First-principles data

Compound  Space group  Case  Method  Remark  Result
tetragonal YZn2Ga2  I4/mmm, #139  lanthanum dopant on an yttrium site, doped with 20% lanthanum  PBEsol  doubtful: differences from other cells or methods may come from unequal k-meshes, smearings or other settings  near-Fermi-level density of states (DOS, window half-width ≈ 0.4 eV) 0.275 states/eV per atom
Rh2O3(II)-type indium oxide  -  ε_[010] = +1.5%, uniaxial  r²SCAN+D4  -  static εr 13.5
rhombohedral LaAl3H12  R-3m, #166  -  r2SCAN  -  calculated smallest valence-to-conduction band separation at the same k-point 4.05 eV
BaSr2ZrO5  Immm  -  r2SCAN  has imaginary modes; without LO-TO splitting  highest optical phonon frequency at Γ 613 1/cm
orthorhombic ordered SnTe0.75Se0.25  Cmmm, #65  -  r²SCAN+rVV10  -  lightness in the CIE L*a*b* color space 88; redness (a*) 1; yellowness (b*) 2; C* (CIELAB color) 2
monoclinic KNdGeS4  P21, #4  -  r²SCAN+rVV10  -  hole effective mass along the b axis 0.32 mₑ; hole band mass in a direction inclined at 5° to [100] 4.2 mₑ; effective hole mass along a direction tilted 5° from the normal to the a–b plane 20 mₑ
orthorhombic BiF5 (bismuth pentafluoride)  Cmc21, #36  -  HSE06+D3  -  net magnetization 0.00 μ_B/atom
rhombohedral La2Ru3Si  R-3m, #166  -  r2SCAN  -  ε2^inter(0.5 eV) 80; ε2^inter(0.75 eV) 61; ε2^inter(1 eV) 47; ε2^inter(1.25 eV) 39; ε2^inter(1.5 eV) 39; ε2^inter(2 eV) 23
half-Heusler ScPdSb  -  -  r²SCAN + spin-orbit coupling  The undoped crystal's own electrons and holes change the coefficient by 10 μV/K or more up to 10¹⁸ per cm³ at 300 K, up to 10¹⁹ at 600 K and up to 10²⁰ at 900 K, and the second set's often at heavier doping and lower temperature too. Those values hang on the gap, and on giving electrons and holes the same relaxation time. HSE06 gives these bands a gap of 0.40 eV  thermoelectric power of the undoped crystal at 300 K 148 μV/K; thermoelectric power of the undoped crystal at 600 K 61 μV/K; thermoelectric power of the undoped crystal at 900 K 40 μV/K
RbMnInCl4  P21/m  -  r²SCAN+U+rVV10  -  net magnetization 0.00 μ_B/atom
tetragonal Ni3Pt4  I4/mmm, #139  -  r2SCAN  -  D_calc 16.88 g/cm^3; E_compound − E_competing phases 1 meV atom⁻¹; cohesive energy of the solid 5.37 eV atom⁻¹; density of states at the Fermi energy 0.85 per eV per atom
AgGa2AsSe2  I-4m2  -  r²SCAN+rVV10  -  rms atomic displacement of silver per Cartesian direction at 298 K 0.191 Å; rms atomic displacement of gallium per Cartesian direction at 298 K 0.105 Å; rms atomic displacement of arsenic per Cartesian direction at 298 K 0.095 Å; rms atomic displacement of selenium per Cartesian direction at 298 K 0.121 Å
hexagonal Zr9Al4O3  P63/mmc, #194  -  r2SCAN  -  elastic tensor component C11 255 GPa; elastic tensor component C12 89.4 GPa; elastic tensor component C13 73.0 GPa; elastic tensor component C33 274 GPa; elastic tensor component C44 66.4 GPa
monoclinic La2B8O15  P2/c, #13  -  r2SCAN  -  number of 5d electrons per lanthanum atom in filled states 1.0; La 5d-band center vs. VBM (occupied states) -2.82 eV; number of 4f electrons per lanthanum atom in filled states 0.2; La 4f-band center vs. VBM (occupied states) -1.79 eV; number of 2p electrons per boron atom in filled states 1.1; B 2p-band center vs. VBM (occupied states) -6.06 eV
tetragonal MgCoPt2  P4/mmm, #123  -  r2SCAN  -  principal EFG component Vzz at the Mg site -0.86 ×10²¹ V/m²; EFG asymmetry parameter η at the Mg site 0.00; magnitude of the Mg quadrupole coupling constant 4.12 MHz; position of the highest-frequency peak in the magnesium NQR spectrum 1.24 MHz; principal EFG component Vzz at the Co site -6.34 ×10²¹ V/m²; EFG asymmetry parameter η at the Co site 0.00
tetragonal NbRh2Zn  I4/mmm, #139  -  r2SCAN  metallic, and in good metals electrons carry most of the heat  carrier thermal conductivity at 300 K according to the Wiedemann–Franz law 51 W m⁻¹ K⁻¹; Pugh ratio (K/G) 2.71; longitudinal wave velocity 5.70 km s⁻¹; shear-wave speed cs 2.84 km s⁻¹; mean sound speed 3.18 km s⁻¹; Debye temperature TD 388 K; κ_min 1.1 W m⁻¹ K⁻¹
cubic W6PtGa  Pm-3, #200  -  r2SCAN  -  ρ(300 K) 42.1 μΩ·cm
tetragonal SrTiO3  I4/mcm  -1% uniaxial strain along [100]  r2SCAN  -  energy difference ΔE with respect to the unstrained lattice 1.071 meV atom⁻¹; uniaxial normal stress (compression negative) -2.876 GPa
monoclinic Ra2MoF8  C2/m, #12  -  r²SCAN+U  -  ΔHf -3.50 eV atom⁻¹
orthorhombic Ca2GeTe4  Pnma, #62  -  r²SCAN+rVV10  -  energy above the hull (EAH) 66 meV atom⁻¹; cohesive energy of the solid 3.70 eV atom⁻¹; D_calc 4.41 g/cm^3; spin-orbit-corrected formation energy per atom -1.050 eV atom⁻¹
monoclinic Cu2MgZrO4  P2/m, #10  -  DD-RSH-CAM with spin-orbit coupling  -  calculated DD-RSH-CAM minimum direct gap minus fundamental gap 0.00 eV
Ba4RhSbO8  Cmmm  at 600 K  r2SCAN  -  κL along a 2.3 W m⁻¹ K⁻¹; κph ∥ b 1.6 W m⁻¹ K⁻¹; κ_lat (c axis) 2.2 W m⁻¹ K⁻¹
Sc2Ag4Cu2B  I4/mmm  on the lattice of Sc2Rh4Cu2B  LDA  -  near-Fermi-level density of states (DOS, window half-width ≈ 0.2 eV) 0.678 states/eV per atom
KAcTiO4  P4/nmm  -  r2SCAN  -  energy spacing of the two uppermost valence bands 0.00 eV